Compound & Space group & Theory & Remark & Result \\
\hline
thortveitite-type In2Si2O7 & - & TM & - & unit cell volume 266.3 Å³; number of atoms in the cell 22 \\
Li2SiSe3 & #9 & DFT (PBEsol) & - & conventional cell volume 538.5 Å³; number of atoms in the cell 24 \\
Mg8SeTe7 & #25 & SCAN & - & unit cell volume 520.3 Å³; number of formula units Z 1 \\
CdIn2GeN4 & #121 & r2SCAN meta-GGA & - & unit-cell volume (Z = 2) 229.0 Å³ \\
NaMnPd2O6 & #63 & r²SCAN+U & - & conventional cell volume (40 atoms) 538.0 Å³ \\
TiVSi4 & #22 & r²SCAN+rVV10 & - & volume of the conventional unit cell (Z = 4) 315.8 Å³ \\
NaZn(SO4)F & #15 & r²SCAN+U & - & volume of the conventional unit cell (32 atoms) 369.9 Å³ \\
NiRu7B16 & #44 & r2SCAN meta-GGA & - & unit cell volume 424.8 Å³; number of atoms in the cell 48; volume per atom 8.850 Å³ \\
NaLiBeF4 & #62 & r2SCAN meta-GGA & - & cell volume V (28 atoms) 301.0 Å³ \\
Ti2SnO6 & #46 & rigid-ion Morse (force field) & - & volume of the unit cell 629.1 Å³; number of atoms in the cell 36 \\
Hg4SSeTe2 & #156 & DFT (PBE) & - & cell volume V 265.7 Å³; number of formula units Z 1 \\
SnSiGe2 & #26 & r2SCAN meta-GGA & - & volume of the unit cell 197.7 Å³; number of formula units Z 2; volume per atom 24.71 Å³ \\
ordered Cd0.5Zn0.5Se & #156 & CHGNet 0.3.0+D3(BJ) (machine-learned potential) & - & unit cell volume 101.9 Å³; number of atoms in the cell 4 \\
LaAuO3 & Ama2 & r2SCAN meta-GGA & - & volume of the conventional unit cell 303.0 Å³; number of atoms in the cell 20 \\
V6O & #162 & DFT (PBEsol) & - & conventional cell volume (7 atoms) 84.76 Å³ \\
BaMgAg & #139 & rSCAN & - & unit-cell volume (Z = 4) 385.2 Å³ \\
PbZnOTe & #186 & TM & doubtful: the cell isn't fully relaxed & conventional cell volume 182.3 Å³; number of atoms in the cell 8; volume per atom 22.79 Å³ \\
MnPd5P & P4/mmm & r2SCAN meta-GGA & - & unit cell volume (7 atoms) 104.4 Å³; volume per atom 14.91 Å³ \\
Zr4Co2In4Sn & #10 & r2SCAN meta-GGA & - & unit cell volume 223.5 Å³; number of formula units Z 1; volume per atom 20.32 Å³ \\
La8Ir3AsTe4 & R-3m & r²SCAN+rVV10 & - & unit cell volume (hexagonal axes) 1467 Å³; number of atoms in the cell 48; volume per atom 30.57 Å³ \\
Sc11Ir4In9 & Cmmm & r²SCAN+rVV10 & - & cell volume V (48 atoms) 980.6 Å³ \\
RbCu2VTe4 & #40 & r2SCAN meta-GGA & - & volume of the unit cell (Z = 4) 985.3 Å³ \\
Pt4AgTi5 & #47 & DFT (PBEsol) & - & unit-cell volume 151.9 Å³; number of atoms in the cell 10 \\
Ba2VRuO6 & #123 & DFT (PBE) & - & unit cell volume 128.1 Å³; number of atoms in the cell 10; volume per atom 12.81 Å³ \\